Computed values

* K2LaCeO4 (potassium lanthanum cerium oxide) [P2/m, No. 10]: hybrid DFT (HSE06) sizes of the largest moments within atomic spheres (Ce) 0.93 μB
* Cu3TaS2Te2 [Cmm2, No. 35], +3% uniaxial deformation along [010]: DFT (r2SCAN) (remark: without LO-TO splitting) highest zone-center phonon frequency 409 cm-1
* C10H20N4O3 [P-1, No. 2]: r²SCAN+rVV10 electrons per atom (filled shells, C 2p) 2.6, band centre from the valence band top (filled shells, C 2p) -5.80 eV, electrons per atom (filled shells, H 1s) 0.6, band centre from the valence band top (filled shells, H 1s) -5.79 eV, electrons per atom (filled shells, O 2p) 4.5, band centre from the valence band top (filled shells, O 2p) -4.72 eV
* Nb2MoTe6 (niobium molybdenum telluride) [C2/m, No. 12], nanosheet, 1-layer-thick film: rev-vdW-DF2 density of states within about 0.2 eV of the Fermi level 0.397 states/eV per atom
* CdSnAsP [R3m, No. 160]: r²SCAN with spin–orbit coupling (remark: The undoped crystal's own electrons and holes change the coefficient by 10 μV/K or more up to 10²⁰ per cm³ at 300 K, up to 10²⁰ at 600 K and up to 10²⁰ at 900 K, and the second set's often at heavier doping and lower temperature too. Those values, of which some even have their sign reversed, hang on the overlap, and on giving electrons and holes the same relaxation time. r2SCAN can close a real gap. HSE06 gives these bands a gap of 0.05 eV) undoped conductivity over relaxation time (a, 300 K) 4.7 ×10¹⁸ per Ω m s, undoped conductivity over relaxation time (a, 600 K) 10 ×10¹⁸ per Ω m s, undoped conductivity over relaxation time (a, 900 K) 18 ×10¹⁸ per Ω m s, undoped conductivity over relaxation time (c, 300 K) 1.5 ×10¹⁸ per Ω m s, undoped conductivity over relaxation time (c, 600 K) 2.9 ×10¹⁸ per Ω m s, undoped conductivity over relaxation time (c, 900 K) 5.2 ×10¹⁸ per Ω m s
* Ba2HfIrO6 (barium hafnium iridium oxide) [R-3m, No. 166], Mössbauer signal from 193Ir nuclei: DFT (r2SCAN) mean isomer shift against Ir metal -0.93 mm/s
* LaPdBi2 [I4/mmm]: r²SCAN+rVV10 volume 27 Å³/atom
* KNbMo2Si6N12 [P-62m, No. 189]: DFT (r2SCAN) bulk modulus 112 GPa
* Er5(BO3)2F9 [C2/c, No. 15]: hybrid DFT (HSE06) (remark: 4f levels left out) calculated band gap 8.1 eV
* C10H11N3O4 [P-1, No. 2]: r²SCAN+rVV10 energy above hull 210 meV/atom, cohesive energy 4.93 eV/atom, density 1.61 g/cm³
* Ag2FeNpO6 (silver iron neptunium oxide) [C2/m, No. 12]: r²SCAN+U formation energy -1.7 eV/atom
* PtSn4-type IrSn4: WC (remark: doubtful: it includes the strain energy of another functional's geometry) formation energy -0.2 eV/atom